- cubic Fr2NaAsBr6(110) surface in Fm-3m, 15.6 Å film: DFT-PBEsol surface energy 0.14 J m⁻²